Computed values

C1 Ga1 Mo2 (P$\bar{6}$m2, No. 187), [1$\bar{1}$00], [11$\bar{2}$0] shear strain component = +2.25% by MS0 -> mean Fermi velocity 3.847 10⁵ m/s
Ag2CuIn (P4/mmm) by MGGAC (remark: doubtful) -> mean Fermi velocity 12.34 10⁵ m/s
Pt3 Ru1 (P4/mmm, No. 123) by DFT (PBEsol) -> mean Fermi velocity 4.026 10⁵ m/s
WCu2Ni (Pmmm) by r2SCAN meta-GGA (remark: doubtful) -> mean Fermi velocity 3.633 10⁵ m/s